According to DFT-r2SCAN, Ti2InC (P63/mmc) has a conventional cell volume of 120.1 Å³ and a number of formula units Z of 2.